{"formula": "monoclinic Y3InGa2N6", "sg": "Cm", "xc": "DFT (PBEsol)", "unit cell volume [Å³]": 300.6, "number of atoms in the cell": 24}
{"formula": "tetragonal Y2IrCu", "sg": "P4/mmm", "xc": "DFT (r2SCAN)", "unit cell volume (Z = 1) [Å³]": 80.96}
{"formula": "hexagonal Pb4Bi3", "sg": "P63/m", "xc": "r2SCAN+rVV10", "unit cell volume (14 atoms) [Å³]": 429.7}
{"formula": "trigonal Ru4Ir3", "sg": "P3m1", "xc": "CHGNet 0.3.0 (machine-learned potential)", "cell volume V [Å³]": 198.8, "number of atoms in the cell": 14, "volume per atom [Å³]": 14.20}
{"formula": "hcp Y", "xc": "DFT (PBEsol)", "volume of the unit cell [Å³]": 62.53, "number of atoms in the cell": 2}
{"formula": "orthorhombic SrCu", "sg": "Cmcm", "xc": "hybrid DFT (HSE06)", "unit cell volume [Å³]": 237.5, "number of atoms in the cell": 8, "volume per atom [Å³]": 29.68}
{"formula": "Si7C6Ge", "sg": "Cm", "xc": "GFN1-xTB (tight binding)", "unit cell volume [Å³]": 364.1, "number of formula units Z": 2}
{"formula": "orthorhombic TlCuO", "sg": "Cmcm", "xc": "r2SCAN+rVV10", "conventional cell volume [Å³]": 215.5, "number of formula units Z": 4}
{"formula": "cubic AuScZn2", "sg": "Fm-3m", "xc": "DFT (PBE)", "conventional cell volume (Z = 4) [Å³]": 264.2}
{"formula": "SnZrS3Se", "sg": "Cm", "xc": "r2SCAN+D3(BJ)-ATM", "cell volume [Å³]": 290.3, "number of formula units Z": 2}
{"formula": "rhombohedral LiZr2TaC2O2", "sg": "R-3m", "xc": "DFT (PBEsol)", "unit-cell volume (hexagonal axes) [Å³]": 270.0, "number of formula units Z": 3}
{"formula": "orthorhombic NaAlH4", "sg": "Cmcm", "xc": "r2SCAN+D3(BJ)-ATM", "unit cell volume [Å³]": 305.4, "number of atoms in the cell": 24}
{"formula": "cubic Ca6Zn16N", "sg": "Im-3m", "xc": "DFT (r2SCAN)", "volume of the unit cell (46 atoms) [Å³]": 817.9}
{"formula": "hexagonal CrNi5", "sg": "P-62m", "xc": "DFT (PBEsol)", "unit cell volume (Z = 1) [Å³]": 62.49, "volume per atom [Å³]": 10.42}
{"formula": "eta-AuSn4", "sg": "Ccce", "xc": "hybrid DFT (HSE06)", "unit-cell volume [Å³]": 508.6, "number of formula units Z": 4, "volume per atom [Å³]": 25.43}
{"formula": "tetragonal ZrTi3Pt4Pd8", "sg": "I4/mmm", "xc": "PET-OMAD-S (machine-learned potential)", "cell volume V [Å³]": 475.4, "number of atoms in the cell": 32}
{"formula": "orthorhombic Y2InBiO7", "sg": "Ama2", "xc": "DFT (PBEsol)", "unit-cell volume [Å³]": 588.5, "number of atoms in the cell": 44, "volume per atom [Å³]": 13.37}
{"formula": "cubic Nb6RhIr", "sg": "Pm-3", "xc": "DFT (r2SCAN)", "volume of the unit cell (8 atoms) [Å³]": 136.6, "volume per atom [Å³]": 17.07}
{"formula": "LaMgAl3", "sg": "I-4m2", "xc": "DFT (r2SCAN)", "conventional cell volume [Å³]": 224.4, "number of atoms in the cell": 10}
{"formula": "trigonal In3SeF7", "sg": "P3m1", "xc": "rev-vdW-DF2", "unit cell volume [Å³]": 229.0, "number of formula units Z": 1, "volume per atom [Å³]": 20.82}
{"formula": "chalcopyrite InAlAs2", "xc": "r2SCAN+rVV10", "conventional cell volume (16 atoms) [Å³]": 403.0}
{"formula": "orthorhombic MgRhZn", "sg": "Imma", "xc": "WC", "volume of the conventional unit cell (12 atoms) [Å³]": 185.5}
{"formula": "LaPdGe", "sg": "Pnma", "xc": "DFT (r2SCAN)", "cell volume [Å³]": 791.3, "number of formula units Z": 12}
{"formula": "hexagonal NiCo5Ge3", "sg": "P63/mcm", "xc": "DFT (PBEsol)", "conventional cell volume [Å³]": 202.3, "number of formula units Z": 2}
{"formula": "NiAs-type ZrTe", "xc": "optB86b-vdW", "unit cell volume [Å³]": 94.93, "number of atoms in the cell": 4}
{"formula": "monoclinic Li2AgAl3O6", "sg": "C2/m", "xc": "DFT (PBE)", "conventional cell volume (24 atoms) [Å³]": 227.5}
{"formula": "HfV3B8", "sg": "P6/mmm", "xc": "PET-OMat-S (machine-learned potential)", "unit cell volume (Z = 1) [Å³]": 100.6, "volume per atom [Å³]": 8.380}
{"formula": "tetragonal Sc8NiRuPd5Hg", "sg": "P4/nmm", "xc": "DFT (r2SCAN)", "volume of the conventional unit cell [Å³]": 572.8, "number of formula units Z": 2}
{"formula": "monoclinic Pb3SnSe4", "sg": "C2/m", "xc": "GAM", "unit cell volume [Å³]": 512.3, "number of atoms in the cell": 16, "volume per atom [Å³]": 32.02}
{"formula": "hexagonal SrPd3Cu2", "sg": "P6/mmm", "xc": "r2SCAN+rVV10", "unit cell volume (Z = 1) [Å³]": 103.1}
{"formula": "rhombohedral Mn3GeBr8", "sg": "R-3m", "xc": "r2SCAN+U+rVV10", "cell volume (hexagonal axes) [Å³]": 992.2, "number of atoms in the cell": 36}
{"formula": "orthorhombic ScSn2BiO6", "sg": "Amm2", "xc": "DFT (r2SCAN)", "conventional cell volume (Z = 2) [Å³]": 298.3}